DFT results

eitelite Na₂Mg(CO₃)₂ | vdW-DF3-opt2 | unit-cell volume (hexagonal axes, Z = 3) 344.2 Å³
CuPt₃O₆ (space group No. 65) | r2SCAN+U | unit-cell volume (20 atoms) 223.6 Å³